DFT results

crystal & space group & theory & remark & result \\
\hline
Ba$_{2}$Mo$_{2}$O$_{3}$(O$_{2}$)F$_{8}$ & No. 1 & r2SCAN & - & unit cell volume (Z = 1) 247.5 Å³; volume per atom 14.56 Å³ \\
Mo$_{2}$SSe$_{3}$ & No. 156 & GFN1-xTB (tight binding) & doubtful: it relaxed to a cell whose proportions differ from the given one's by over 8% & volume of the unit cell 117.6 Å³; number of atoms in the cell 6; volume per atom 19.60 Å³ \\
SrCa4Mg & P4/mmm & r2SCAN & - & volume of the conventional unit cell (6 atoms) 248.0 Å³; volume per atom 41.34 Å³ \\
AuAl & P213 & r²SCAN+SOC & - & conventional cell volume (Z = 4) 131.4 Å³; volume per atom 16.43 Å³ \\
Cd2InSbO6 & R3 & PBEsol+D3(BJ) & - & conventional cell volume (hexagonal axes) 377.8 Å³; number of atoms in the cell 30 \\
LaHoPdTe$_{3}$ (lanthanum holmium palladium telluride) & No. 11 & r²SCAN+rVV10 & - & unit cell volume 346.0 Å³; number of formula units Z 2 \\
Zn$_{2}$SSe & No. 8 & PET-OMat-S (machine-learned potential) & - & unit-cell volume 350.2 Å³; number of formula units Z 4 \\
Nb3WPt4Si4 & Pm & PET-OMat-S (machine-learned potential) & - & conventional cell volume 182.7 Å³; number of atoms in the cell 12 \\
intermetallic Pt$_{5}$Sn$_{2}$Bi$_{4}$ & No. 166 & LDA & - & cell volume (hexagonal axes, Z = 3) 746.1 Å³ \\
Pt$_{5}$B$_{2}$ (platinum boride) & No. 15 & r2SCAN & - & unit-cell volume (Z = 4) 363.2 Å³ \\
Rb2AuBr3Cl & Amm2 & r²SCAN+rVV10 & - & cell volume V (Z = 2) 486.7 Å³ \\
Y$_{4}$P$_{3}$Sb & No. 65 & PET-OMat-S (machine-learned potential) & - & unit cell volume 391.5 Å³; number of atoms in the cell 16 \\
intermetallic CaLa$_{2}$Bi$_{3}$ & No. 71 & r²SCAN+rVV10 & - & cell volume V (Z = 2) 428.8 Å³ \\
intermetallic La$_{3}$CuGa$_{2}$ & No. 123 & PET-OMat-S (machine-learned potential) & - & unit cell volume 156.3 Å³; number of atoms in the cell 6 \\
Mg$_{2}$Zn$_{3}$S$_{4}$Te & No. 160 & PBEsol & - & conventional cell volume (hexagonal axes) 666.3 Å³; number of formula units Z 3; volume per atom 22.21 Å³ \\
InPbClI$_{2}$ & No. 63 & rVV10 & - & unit cell volume (20 atoms) 755.2 Å³ \\
Co$_{3}$Ni$_{2}$Si$_{10}$ (cobalt nickel silicide) & No. 12 & PBEsol & - & unit-cell volume 378.3 Å³; number of formula units Z 2 \\
InGaSe2 & P-6m2 & PBE+D3(BJ) & - & cell volume V (8 atoms) 214.7 Å³ \\
CaSrSn$_{2}$O$_{6}$ (calcium strontium tin oxide) & No. 225 & PBEsol & - & unit-cell volume 527.2 Å³; number of formula units Z 4 \\
intermetallic Pd$_{4}$NiPt$_{4}$ & No. 139 & EAM (force field) & - & unit-cell volume 257.4 Å³; number of formula units Z 2 \\
CaZrV$_{2}$O$_{8}$ (calcium zirconium vanadium oxide) & No. 15 & r²SCAN+rVV10 & - & volume of the conventional unit cell 1214 Å³; number of atoms in the cell 96 \\
SrCaAsBr & No. 160 & r²SCAN+rVV10 & - & unit cell volume (hexagonal axes) 362.0 Å³; number of formula units Z 3 \\
ScSbO$_{4}$ & No. 141 & MACE-MPA-0 (machine-learned potential) & - & volume of the unit cell (24 atoms) 321.9 Å³ \\
YGa$_{2}$AlN$_{4}$ (yttrium gallium aluminum nitride) & No. 12 & PBEsol & - & unit-cell volume 171.1 Å³; number of atoms in the cell 16 \\
NbPtCu4 & F-43m & r²SCAN-L & - & conventional cell volume 314.4 Å³; number of formula units Z 4; volume per atom 13.10 Å³ \\
face-centered cubic platinum & - & PBEsol & - & conventional cell volume 60.25 Å³; number of atoms in the cell 4; volume per atom 15.06 Å³ \\
CdPd$_{15}$Pt$_{18}$Se$_{30}$ (cadmium palladium platinum selenide) & No. 215 & r2SCAN & - & unit-cell volume (Z = 1) 1240 Å³; volume per atom 19.38 Å³ \\
B1 scandium phosphide & - & LDA & - & cell volume (Z = 4) 141.3 Å³ \\
BaMg$_{5}$Ge$_{2}$ (barium magnesium germanide) & No. 71 & r2SCAN & - & cell volume 388.2 Å³; number of atoms in the cell 16 \\
Re$_{2}$O$_{5}$F & No. 123 & r2SCAN & - & cell volume 108.3 Å³; number of formula units Z 1; volume per atom 13.54 Å³ \\
NiZrS$_{2}$ (nickel zirconium sulfide) & No. 156 & HSE06 & - & conventional cell volume (4 atoms) 67.64 Å³; volume per atom 16.91 Å³ \\
intermetallic RuCuAl$_{2}$ & No. 123 & PBEsol & - & volume of the unit cell 52.27 Å³; number of formula units Z 1 \\